According to PBEsol on HSE06 bands+SOC, holes in chalcopyrite-type GeP2Zn (remark: The power factor isn't converged with the carriers' mesh of wavevectors) has a 300 K drift mobility of 500 cm2/V·s, a weighted mobility μ_w at 300 K of 170 cm2/V·s, a diffusivity at 300 K of 13 cm²/s, a τ_m(300 K) of 130 fs, an acoustic-phonon resistivity share ρ_ac/ρ to the nearest 5% of 15 and a conductivity effective mass at 300 K of 0.45 m₀.